First-principles data

Compound  Space group  Method  Refractive index at long wavelengths  Electronic permittivity  Refractive index at 589 nm  Birefringence at long wavelengths  Birefringence at 589 nm  Abbe number
RbKTl2I4  #10  r2SCAN+rVV10 shifted to the HSE06 gap  2.00  3.99  2.08  0.009  0.013  16